Computed values

r2SCAN meta-GGA run on Ge3N4 [Pmn21] finished: unit-cell volume = 170.8 Å³, number of atoms in the cell = 14